Simulation summary

Compound & Symmetry & Functional & Remark & Result \\
\hline
Ca$_{2}$Cu$_{5}$Ni$_{12}$ & R$\bar{3}$m & DFT (r2SCAN) & - & mean Bader basin volume (Ca) 12.2 Å³; mean Bader basin volume (Ni) 13.0 Å³; mean Bader basin volume (Cu) 11.7 Å³ \\
amorphous Al63Si21Sc16 oxide & - & DFT (r2SCAN) & a learned potential made the glass & formation energy -3.161 eV/atom \\